Calculated properties

a B4 Dy1 Hf1(11-24) slab in No. 191 was studied in r2SCAN, where its work function Φ equals 3.44 eV.
Be_B in As2 B1 K3 in No. 15 (in the growth that favours it most) was studied in r2SCAN+rVV10 with HSE06 band edges (remark: further charges may be stable), where its formation energy (E_F = E_g/2) equals 0.71 eV.
Pd_Cm (q = 0) in CmPd3 in No. 221 (32-atom cell, Cm-rich) was studied in AM05 (remark: doubtful: it includes the strain energy of another functional's geometry), where its formation energy E_f equals 4.98 eV.
Au1 Hf3 Sb2 Zr3 in No. 189 was studied in r2SCAN, where its interband ε_2 at 0.5 eV equals 39, its interband ε_2 at 0.75 eV equals 29, its interband ε_2 at 1 eV equals 28, its interband ε_2 at 1.25 eV equals 28, its interband ε_2 at 1.5 eV equals 30 and its interband ε_2 at 2 eV equals 19.
Within HSE06, B2 K2 O6 Th1 in No. 166 is found to have a theoretical bandgap of 5.56 eV.
GaAl2CrS6 in C2/c was studied in r2SCAN, where its square root of the per-axis mean-square displacement (MSD) of Ga at 298 K equals 0.097 Å, its square root of the per-axis mean-square displacement (MSD) of Al at 298 K equals 0.084 Å, its square root of the per-axis mean-square displacement (MSD) of Cr at 298 K equals 0.075 Å and its square root of the per-axis mean-square displacement (MSD) of S at 298 K equals 0.090 Å.
Within r2SCAN, Ba2ZnTaO6 in Fm-3m is found to have a saturation magnetic polarisation J_s of 0.086 T and a DOS spin polarization at E_F of -89 %.
Bi2 Hf6 Nb1 in No. 189 was studied in r2SCAN, where its DOS at E_F with SOC equals 0.80 per eV per atom.
Within HSE06, S1 Si1 Te1 in No. 12 is found to have a theoretical minimum direct band gap of 2.55 eV.
Within r2SCAN with HSE06 band edges, Al_Si in 27R-SiC (site 3a at 0 0 0.44, in the growth that favours it most) (remark: further charges may be stable) is found to have a formation energy (charge -1, Fermi level at VBM) of 2.16 eV.
Al6 Ge5 in No. 167 was studied in HSE06 + SOC, where its intrinsic σ/τ at 600 K equals 0.0066 ×10¹⁸ per Ω m s and its intrinsic σ/τ at 900 K equals 0.15 ×10¹⁸ per Ω m s.
Within r2SCAN with HSE06 band edges, S_O in clinocervantite (SbO2) (site 8f at 0.19 0.45 0.68) is found to have a (4+/3+) CTL above the VBM of 0.19 eV, a (4+/3+) CTL below the CBM of 3.32 eV, a (3+/2+) CTL above the VBM of 0.30 eV, a (3+/2+) CTL below the CBM of 3.21 eV, a (1+/0) CTL above the VBM of 1.00 eV and a donor ionization energy (1+/0) of 2.51 eV.
Ag3 Ca2 Ge1 in No. 69 was studied in r2SCAN, where its interband ε_2 at 3 eV equals 5.7 and its interband ε_2 at 5 eV equals 4.2.
Within r2SCAN, Al2 Au3 Sc1 in No. 194 is found to have a Fermi-level density of states of 0.27 per eV per atom.
Within r2SCAN, Ba2 In1 in No. 62 is found to have a Bader volume averaged over Ba sites of 36.2 Å3 and a Bader volume averaged over In sites of 61.6 Å3.
Within HSE06, Fe1 Ir1 O6 Rb1 in No. 5 is found to have a theoretical minimum direct band gap of 1.73 eV.
Within r2SCAN+rVV10 with HSE06 band edges, the F-43m InP(110)/Cc BiScO3(010) interface is found to have a hole barrier from InP into BiScO3 of 1.56 eV and an electron barrier from BiScO3 into InP of -0.640 eV.
Within r2SCAN+rVV10, Al2 Fe1 Te6 Zn1 in No. 3 is found to have a total magnetic moment per atom of 0.01 μB per atom.
Sc1 Ti1 Zn2 in No. 123 was studied in r2SCAN, where its spin-wave bandwidth equals 174 meV.
Ba3 Ga2 Sn2 in No. 71 was studied in r2SCAN, where its Fermi-level density of states equals 0.32 per eV per atom.
Within r2SCAN, BaTiHO2 in P63/mmc (no spin) is found to have a calculated density of 5.41 g/cc, a cohesion energy of 5.41 eV atom⁻¹ and a DOS at the Fermi level of 0.392 per eV per atom.
Holes in Lu3 Nb1 O7 in No. 2 was studied in r2SCAN + SOC, where its maximum power factor divided by relaxation time at 300 K equals 7.2 ×10¹⁰ W/(m K² s), its maximum power factor divided by relaxation time at 600 K equals 9.4 ×10¹⁰ W/(m K² s) and its maximum power factor divided by relaxation time at 900 K equals 9.4 ×10¹⁰ W/(m K² s).
NaSrAs in P-62m was studied in r2SCAN+rVV10, where its V_zz at the Na nucleus equals -0.48 ×10²¹ V/m², its sodium electric field gradient (EFG) asymmetry parameter equals 0.59, its Na quadrupolar coupling constant C_Q (absolute value) equals 1.20 MHz, its highest-frequency Na NQR line equals 0.633 MHz, its V_zz at the Sr nucleus equals 5.67 ×10²¹ V/m² and its strontium electric field gradient (EFG) asymmetry parameter equals 0.08.
Within r2SCAN, Y3Hf3Rh9Si2 in P-62m is found to have a single-crystal elastic constant C11 of 268 GPa, a single-crystal elastic constant C12 of 106 GPa, a single-crystal elastic constant C13 of 130 GPa, a single-crystal elastic constant C33 of 274 GPa and a single-crystal elastic constant C44 of 75.5 GPa.
Within r2SCAN, Ni4 P4 Ti1 Zr2 in No. 6 is found to have a bare plasma frequency ω_pl of 1.07 eV, an rms electron group velocity at E_F of 1.84 ×10⁵ m/s, a resistivity–mean free path product (ρλ) of 87.7 ×10⁻¹⁶ Ω m², a minimum plasma frequency of 0.91 eV, a max. plasma freq. of 1.19 eV and a resistivity scaling figure of merit ρλ for the best axis of 76.3 ×10⁻¹⁶ Ω m².
Within r2SCAN, Ge1 Mn1 Pd1 in No. 189 is found to have an E_form of -0.40 eV atom⁻¹.
Ag3 O4 V1 in No. 31 was studied in r2SCAN, where its theoretical minimum direct band gap equals 1.15 eV.
SbN9 in R-3 was studied in GW (G0W0 from HSE06), where its theoretical direct gap E_g,dir equals 5.342 eV and its median photon energy of the optical transitions equals 8.346 eV.
Within RPBE, an Al1 Mo1 Nb1 O6(100) slab in No. 65 is found to have a DFT-RPBE adsorption energy E_ads of H of -0.37 eV.
Ca1 Fe1 Mn2 O10 Sr3 in No. 107 was studied in HSE06, where its magnitude of the largest Fe magnetic moment within atomic spheres equals 3.47 μB and its magnitude of the largest Mn magnetic moment within atomic spheres equals 2.62 μB.
Within r2SCAN+U, Ba2YCu3O6F in Pmmm is found to have a V_zz at the Ba nucleus of 13.0 ×10²¹ V/m², a barium electric field gradient (EFG) asymmetry parameter of 0.07, a Ba quadrupolar coupling constant C_Q (absolute value) of 73.9 MHz, a highest-frequency Ba NQR line of 37.0 MHz, a V_zz at the Y nucleus of 2.16 ×10²¹ V/m² and an yttrium electric field gradient (EFG) asymmetry parameter of 0.33.
Within r2SCAN, Ag1 In3 Ir2 Y3 in No. 189 is found to have an atomic volume of 21.7 Å³ per atom.